DFT results

the Sc-Au-Ag-Al compound Sc4AuAg2Al (space group R-3m, rhombohedral) (at the lattice parameters of Sc4AuAg2In) was studied in HSE06, where its bulk modulus K equals 78 GPa.
the Mn-Ni-Pd compound Mn2Ni9Pd (space group P4/mmm, tetragonal) was studied in r²SCAN, where its bulk modulus K equals 194 GPa.
Within r2SCAN+rVV10, Na2TeBr6 (space group R-3, rhombohedral) is found to have a bulk modulus K of 14 GPa.
Within SevenNet-0 (machine-learned potential), ordered Mg0.5Cd0.5SnPAs (space group P1, triclinic) is found to have a bulk modulus K of 50 GPa.
C12H10Br2N2 (space group P21/c) was studied in r2SCAN+rVV10, where its bulk modulus K equals 13 GPa.
Within r²SCAN, Sr2TiPt7P3 (space group I-4m2) is found to have a bulk modulus K of 154 GPa.
Nb3Cr3N (space group Fd-3m) was studied in r²SCAN, where its bulk modulus K equals 214 GPa.
Ba2CoWO6 (space group Fm-3m) was studied in r2SCAN+U, where its bulk modulus K equals 141 GPa.
Gd7Ti8O26 (gadolinium titanium oxide) (space group P1, triclinic) was studied in r2SCAN+U, where its bulk modulus K equals 127 GPa.
Within r2SCAN+rVV10, In2SnTe (space group I-42d) is found to have a bulk modulus K of 39 GPa.
the La-Lu-Pd compound La3Lu5Pd4 (space group Pmm2, orthorhombic) was studied in r²SCAN, where its bulk modulus K equals 49 GPa.
P2Se3 (space group P21/m, monoclinic) was studied in PET-OMAD-S (machine-learned potential), where its bulk modulus K equals 19 GPa.